Within r2SCAN+rVV10, TlBiPo2 [R-3m, No. 166] is found to have a stiffness coefficient c11 of 64.3 GPa, a stiffness coefficient c12 of 16.6 GPa, a stiffness coefficient c13 of 25.5 GPa, a stiffness coefficient c33 of 41.6 GPa, a stiffness coefficient c44 of 30.2 GPa and a stiffness coefficient c14 of 16.8 GPa.
hexagonal TlInS2(10-10) with a cubic LiBr(100) overlayer, coincidence cell 2 was studied in r2SCAN+rVV10, where its ideal work of separation equals 0.270 J m⁻², its shortest interfacial contact distance equals 2.56 Å and its potential step due to the interface dipole equals 0.996 eV.
Within r2SCAN+U, elpasolite K2NaFeF6 (remark: has imaginary modes) is found to have a most negative vibrational frequency of the lattice of -38 cm⁻¹, a maximum phonon frequency of 564 cm⁻¹ and a highest LO phonon frequency at Γ of 564 cm⁻¹.
Substitutional bromine on the selenium site (BrSe) in Ba2TeSe2 [I4/mmm, No. 139] (in the growth that favours it most) was studied in r2SCAN+rVV10 with HSE06 band edges, where its formation energy E_f of the defect with charge +1 for a Fermi level at the top of the valence band equals -0.05 eV, its formation energy E_f of the defect with charge 0 for a Fermi level at the top of the valence band equals 0.89 eV and its formation energy E_f of the defect with charge -1 for a Fermi level at the top of the valence band equals 2.46 eV.
Within r2SCAN+rVV10 with HSE06 band edges, copper in an interstitial position (Cu(i)) in Te2SeO7 [Pmn2_1, No. 31] (remark: further charges may be stable) is found to have a (2+/0) thermodynamic transition level above the valence band edge of 1.57 eV, a (2+/0) thermodynamic transition level below the conduction band edge of 2.98 eV, a (0/-) thermodynamic transition level above the valence band edge of 1.94 eV and a (0/-) thermodynamic transition level below the conduction band edge of 2.61 eV.
Within r2SCAN meta-GGA, α-P3N5 [C2/c] is found to have a F_vib including zero-point energy at 50 K of 119 meV/atom, a F_vib including zero-point energy at 100 K of 118 meV/atom, a F_vib including zero-point energy at 200 K of 114 meV/atom, a F_vib including zero-point energy at 298 K of 105 meV/atom, a F_vib including zero-point energy at 600 K of 51 meV/atom and a F_vib including zero-point energy at 1000 K of -69 meV/atom.
Within r2SCAN meta-GGA, Prussian blue analogue CsMnCr(CN)6 is found to have an E_hull of 244 meV/atom, a cohesive energy of the solid of 5.51 eV per atom and a ρ_calc of 2.09 g/cc.
A neutral hafnium vacancy defect (VHf) (site 2 of 2) in Hf4ZnGaN2 [P-6m2, No. 187] (32-atom cell, from the pure elements) was studied in HSE06 hybrid DFT (remark: doubtful: it includes the strain energy of another functional's geometry), where its energy of formation equals 3.5 eV.
NaZnSb2 [Pmmn, No. 59] was studied in r2SCAN+rVV10, with independent particles, where its extinction coefficient k of the film at 365 nm equals 2.16 and its n (film, λ = 365 nm) equals 3.13.
Within r2SCAN+rVV10, KHg2RhBr8 [P-1, No. 2] is found to have a calculated Eg^dir (with SOC) of 1.79 eV.
BaPbZn2O2S2 [P3m1] was studied in vdW-DF3-opt2, where its me* equals 0.27 m_e.
Within M06-SX, Rb2CuBr7 [I4/mmm] is found to have a calculated minimum vertical band gap of 1.667 eV.
Within Eliashberg theory (on r2SCAN's linear response, with PBEsol's spin-orbit correction), Na5Pb [C2/m, No. 12] is found to have a r2SCAN electronic specific heat coefficient γ, including any spin-orbit correction of 7.98 mJ/(mol K²), a Tc (anisotropic Eliashberg, r2SCAN, any SOC correction included) of 0.1 K, an EPC constant λ (r2SCAN, SOC-corrected where applicable) of 0.41, a r2SCAN-based isotropic Migdal–Eliashberg critical temperature corrected for spin-orbit interaction where applicable of 0.1 K, a r2SCAN London penetration depth λL in the clean limit, including any SOC correction of 80 nm and a ξ_clean (r²SCAN, incl. spin-orbit coupling correction, if any) of 4144 nm.
YZrCu4Si4 [P4/mmm, No. 123] was studied in r2SCAN meta-GGA, where its Si 3p PDOS per atom integrated over occupied states equals 3.3 and its occupied Si 3p band centre relative to EF equals -4.18 eV.
Within r2SCAN meta-GGA, Ca3Hg2Ga [P4/mmm, No. 123] (on the lattice of Ca3Ag2Ga) is found to have a lowest zone-centre optic mode frequency (negative when imaginary) of 51.00 cm⁻¹.
Substitutional fluorine on the sulfur site (FS) in Ge3SeS2 [P2_1/m, No. 11] (site 2e at 0.95 0.25 0.61) was studied in HSE06 hybrid DFT, where its (+/-) thermodynamic transition level above the valence band edge equals 0.55 eV and its (+/-) thermodynamic transition level below the conduction band edge equals 0.35 eV.